{"formula": "tetragonal ReFeTi2", "sg": "P4/mmm", "xc": "SCAN", "remark": "doubtful: it includes the strain energy of another functional's geometry", "energy of mixing ΔE_mix (reference states: TiRe and TiFe, both in space group Pm-3m) [meV atom⁻¹]": 35.84}